DFT results

Formula & Space group & Method & Remark & Result & measured \\
\hline
ZnCl2 & P-3m1 & r2SCAN+rVV10, harmonic, at constant volume & - & molar heat capacity at constant volume at 298 K (harmonic, r²SCAN) 70.2 J/(mol K) & ZnCl2 (phase not stated): heat capacity 71.3 J/(mol K) (298 K) \\
Na$_3$Mn(CO$_3$)(PO$_4$) & P2$_1$/m & r2SCAN+U & - & isochoric molar heat capacity at 50 K 44 J/(mol K); isochoric molar heat capacity at 100 K 117 J/(mol K); isochoric molar heat capacity at 200 K 190 J/(mol K); isochoric molar heat capacity at 298 K 228 J/(mol K); isochoric molar heat capacity at 600 K 283 J/(mol K); isochoric molar heat capacity at 1000 K 307 J/(mol K) & - \\
Chevrel phase InMo$_6$S$_8$ & - & r2SCAN & - & E$_{hull}$ 13 meV per atom; atomisation energy per atom 4.76 eV/atom; electronic density of states at the Fermi level N(E$_F$) 0.48 per eV per atom; Sommerfeld constant without mass enhancement 17.1 mJ/(mol K²); D$_{calc}$ 5.65 g/cc & - \\
AgPd$_3$S$_4$ & P4$_2$/m & r2SCAN, harmonic & - & band-edge frequency ratio f$_{upper}$/f$_{lower}$ of the first phononic bandgap calculated with r2SCAN (1 if no gap exists) 1.19; r2SCAN ZPE 40.2 meV per atom; DFT (r2SCAN) vibrational entropy at T = 298 K 236.0 J/(mol K) & - \\
ZrNbSi & I4/mmm & r2SCAN, harmonic, at constant volume & - & molar heat capacity at constant volume at 298 K (harmonic, r²SCAN) 67.2 J/(mol K) & - \\
Nb$_2$WS$_4$Te$_2$ & P3m1 & PBEsol+DMFT & - & electronic specific-heat coefficient γ 20.205 mJ/(mol K²) & - \\
Sc$_2$SeI$_2$ & R$\bar{3}$m & r2SCAN+rVV10 & - & E$_{hull}$ 0.0 meV per atom; atomisation energy per atom 4.38 eV/atom; electronic density of states at the Fermi level N(E$_F$) 0.39 per eV per atom; Sommerfeld constant without mass enhancement 4.60 mJ/(mol K²); D$_{calc}$ 5.08 g/cc; E$_{form}$ (SOC) -1.562 eV/atom & - \\
Sc$_3$Co$_2$Ag & P4/mmm & r2SCAN & - & E$_{hull}$ 0.0 meV per atom; atomisation energy per atom 4.38 eV/atom; electronic density of states at the Fermi level N(E$_F$) 0.41 per eV per atom; Sommerfeld constant without mass enhancement 5.82 mJ/(mol K²); D$_{calc}$ 5.85 g/cc & - \\
Sc$_8$PSe$_3$S$_4$ & R$\bar{3}$m & r2SCAN & - & E$_{hull}$ 32 meV per atom; atomisation energy per atom 5.41 eV/atom; electronic density of states at the Fermi level N(E$_F$) 0.48 per eV per atom; Sommerfeld constant without mass enhancement 18.1 mJ/(mol K²); D$_{calc}$ 4.17 g/cc & - \\
YMgRu & P2$_1$/c & r2SCAN & - & E$_{hull}$ 36 meV per atom; atomisation energy per atom 4.25 eV/atom; electronic density of states at the Fermi level N(E$_F$) 0.68 per eV per atom; Sommerfeld constant without mass enhancement 4.80 mJ/(mol K²); D$_{calc}$ 5.47 g/cc & - \\
MoBr3 & P63/mcm & r2SCAN+U+rVV10 & - & isochoric molar heat capacity at 50 K 42.0 J/(mol K); isochoric molar heat capacity at 100 K 72.0 J/(mol K); isochoric molar heat capacity at 200 K 90.8 J/(mol K); isochoric molar heat capacity at 298 K 95.6 J/(mol K); isochoric molar heat capacity at 600 K 98.8 J/(mol K); isochoric molar heat capacity at 1000 K 99.2 J/(mol K) & MoBr3 (phase not stated): heat capacity 105.4 J/(mol K) (298 K) \\
CaNiSn & P4/nmm & PBEsol+DMFT & - & electronic specific-heat coefficient γ 6.495 mJ/(mol K²) & - \\
V$_3$AlN & Cmcm & PBEsol+DMFT & - & electronic specific-heat coefficient γ 13.600 mJ/(mol K²) & - \\
amorphous Ge44Sb14Se29Te13 & - & r2SCAN+rVV10 & a learned potential made the glass & vibrational contribution to the entropy at 300 K 5.03 k_B per atom; zero-point vibrational energy (ZPVE) 24.7 meV per atom & - \\
Lu$_5$Ni$_2$Bi & I4/mcm & r2SCAN+DMFT at 600 K with a fixed double counting & - & proportion of states on the magnetic ions at the poorer edge of the DMFT band gap, defined as 0 if the gap is absent or set by a broad band 0.00 %; electronic heat capacity coefficient by DMFT 18.88 mJ/(mol K²) & - \\
HfZrTiPd$_4$As$_4$ & Pm & r2SCAN & - & isochoric molar heat capacity at 50 K 86 J/(mol K); isochoric molar heat capacity at 100 K 183 J/(mol K); isochoric molar heat capacity at 200 K 244 J/(mol K); isochoric molar heat capacity at 298 K 260 J/(mol K); isochoric molar heat capacity at 600 K 271 J/(mol K); isochoric molar heat capacity at 1000 K 273 J/(mol K) & - \\
Rb$_3$AgNi$_2$Cl$_9$ & P$\bar{3}$m1 & r2SCAN+U & - & E$_{hull}$ 52 meV per atom; electronic density of states at the Fermi level N(E$_F$) 0.12 per eV per atom; Sommerfeld constant without mass enhancement 4.1 mJ/(mol K²); D$_{calc}$ 3.66 g/cc & - \\
AgPd$_2$Rh$_3$Se$_8$ & R3m & r2SCAN & - & E$_{hull}$ 25 meV per atom; atomisation energy per atom 3.82 eV/atom; electronic density of states at the Fermi level N(E$_F$) 0.61 per eV per atom; Sommerfeld constant without mass enhancement 20.2 mJ/(mol K²); D$_{calc}$ 7.19 g/cc & - \\
TbMnSi & P4/nmm & r2SCAN & - & E$_{hull}$ 0.0 meV per atom; electronic density of states at the Fermi level N(E$_F$) 0.41 per eV per atom; Sommerfeld constant without mass enhancement 2.88 mJ/(mol K²); D$_{calc}$ 6.91 g/cc; M$_{tot}$ (excl. 4f) 0.00 μB per formula unit & - \\
CaMg5Bi4 & P-3m1 & r2SCAN & - & lowest optical-branch frequency at the BZ center (negative for an imaginary mode) 33.49 1/cm; directionally averaged linear coefficient of thermal expansion (CTE) at 300 K 17.47 ppm/K; thermodynamic Grüneisen parameter γ$_{th}$ at 300 K 1.531; isobaric heat capacity at 300 K 244.2 J/(mol K); entropy at 298.15 K 410.9 J/(mol K) & - \\
NbZn$_2$Ga & P4/mmm & r2SCAN & - & E$_{hull}$ 0.0 meV per atom; atomisation energy per atom 3.37 eV/atom; electronic density of states at the Fermi level N(E$_F$) 0.20 per eV per atom; Sommerfeld constant without mass enhancement 1.88 mJ/(mol K²); D$_{calc}$ 8.14 g/cc & - \\
Nb3NiSi3 & C2/m & r2SCAN & - & E$_{hull}$ 42 meV per atom; atomisation energy per atom 6.11 eV/atom; electronic density of states at the Fermi level N(E$_F$) 0.49 per eV per atom; Sommerfeld constant without mass enhancement 8.05 mJ/(mol K²); D$_{calc}$ 6.89 g/cc & - \\
Sr$_4$MnRuO$_8$ & P4/mmm & r2SCAN+U & - & E$_{hull}$ 11 meV per atom; electronic density of states at the Fermi level N(E$_F$) 0.12 per eV per atom; Sommerfeld constant without mass enhancement 3.9 mJ/(mol K²); D$_{calc}$ 5.63 g/cc & - \\
HfZr$_3$Sn$_2$C$_2$ & P3m1 & r2SCAN & - & E$_{hull}$ 4 meV per atom; atomisation energy per atom 6.52 eV/atom; electronic density of states at the Fermi level N(E$_F$) 0.39 per eV per atom; Sommerfeld constant without mass enhancement 7.28 mJ/(mol K²); D$_{calc}$ 8.28 g/cc; E$_{form}$ (SOC) -0.869 eV/atom & - \\